{"formula": "Ti4MnPd3", "sg": "P4/mmm, no. 123", "xc": "DFT-HSE06", "conventional cell volume [Å³]": 118.7, "number of formula units Z": 1}
{"formula": "MnFe3Pt2Co2", "sg": "Amm2, no. 38", "xc": "DFT-PBEsol", "conventional cell volume (Z = 2) [Å³]": 197.8}